Calculated properties

NiPS4 [C2/m] was studied in r2SCAN+rVV10, where its net moment μ_net of the free-standing layer equals 0.99 μB per formula unit, its vertical distance between the top and bottom atoms of a layer equals 2.61 Å, its interlayer distance in the bulk crystal equals 5.71 Å and its min. interlayer contact length equals 3.63 Å.